Compound; Space group; Method; Unit-cell volume [Å³]; Number of atoms in the cell
GaInP2; No. 156; r2SCAN; 275.4; 12